DFT results

crystal & symmetry & method & result \\
\hline
Sc2MgHf & R3m & DFT-r2SCAN & energy above the convex hull 69 meV atom⁻¹; energy of cohesion 3.99 eV per atom; DOS(E_F) 0.99 per eV per atom; γ_bare 9.32 mJ/(mol K²); density 5.11 g/cc; energy of formation including the spin-orbit interaction 0.043 eV per atom \\
ScHf5 & Cm, monoclinic & DFT-r2SCAN & energy above the convex hull 6 meV atom⁻¹; energy of cohesion 5.97 eV per atom; DOS(E_F) 0.64 per eV per atom; γ_bare 9.00 mJ/(mol K²); density 11.51 g/cc; energy of formation including the spin-orbit interaction -0.002 eV per atom \\
Ni4IrCu & C2/m, monoclinic & DFT-r2SCAN & energy above the convex hull 37 meV atom⁻¹; energy of cohesion 4.91 eV per atom; DOS(E_F) 1.05 per eV per atom; γ_bare 14.94 mJ/(mol K²); density 11.91 g/cc; energy of formation including the spin-orbit interaction 0.025 eV per atom \\
Sc3SnO & P4/mbm, tetragonal & DFT-r2SCAN & energy above the convex hull 61 meV atom⁻¹; energy of cohesion 5.27 eV per atom; DOS(E_F) 0.60 per eV per atom; γ_bare 7.10 mJ/(mol K²); density 5.07 g/cc; energy of formation including the spin-orbit interaction -1.630 eV per atom \\
Y12Fe6Ge & Im-3, cubic & DFT-r2SCAN & energy above the convex hull 125 meV atom⁻¹; energy of cohesion 4.29 eV per atom; DOS(E_F) 0.88 per eV per atom; γ_bare 39.3 mJ/(mol K²); density 5.25 g/cc \\
Ag3Au7Zn2 & P2/m, monoclinic & DFT-r2SCAN & energy above the convex hull 71 meV atom⁻¹; energy of cohesion 3.02 eV per atom; DOS(E_F) 0.27 per eV per atom; γ_bare 7.7 mJ/(mol K²); density 14.38 g/cc; energy of formation including the spin-orbit interaction -0.058 eV per atom \\
Ho2Cu2In & P4/mbm, tetragonal & DFT-r2SCAN & energy above the convex hull 0.0 meV atom⁻¹; DOS(E_F) 0.75 per eV per atom; γ_bare 8.90 mJ/(mol K²); density 9.27 g/cc \\
AgSb2Te4 & R-3m & r²SCAN+rVV10 & energy above the convex hull 0.0 meV atom⁻¹; energy of cohesion 2.80 eV per atom; DOS(E_F) 0.41 per eV per atom; γ_bare 6.72 mJ/(mol K²); density 6.84 g/cc; energy of formation including the spin-orbit interaction -0.106 eV per atom \\
Sr8ZnBi5 & I-4 & r²SCAN+rVV10 & energy above the convex hull 76 meV atom⁻¹; energy of cohesion 3.10 eV per atom; DOS(E_F) 0.14 per eV per atom; γ_bare 4.5 mJ/(mol K²); density 5.83 g/cc; energy of formation including the spin-orbit interaction -0.948 eV per atom \\
Ti3Ir2Pd & P4/mmm, tetragonal & DFT-r2SCAN & energy above the convex hull 19 meV atom⁻¹; energy of cohesion 6.22 eV per atom; DOS(E_F) 0.77 per eV per atom; γ_bare 10.92 mJ/(mol K²); density 11.6 g/cc; energy of formation including the spin-orbit interaction -0.812 eV per atom \\
TaVW14 & Cmmm, orthorhombic & DFT-r2SCAN & energy above the convex hull 9 meV atom⁻¹; energy of cohesion 7.81 eV per atom; DOS(E_F) 0.36 per eV per atom; γ_bare 13.4 mJ/(mol K²); density 18.37 g/cc; energy of formation including the spin-orbit interaction -0.046 eV per atom \\
Ti2VB2 & P4/mbm, tetragonal & DFT-r2SCAN & energy above the convex hull 28 meV atom⁻¹; energy of cohesion 6.00 eV per atom; DOS(E_F) 0.52 per eV per atom; γ_bare 6.10 mJ/(mol K²); density 4.96 g/cc \\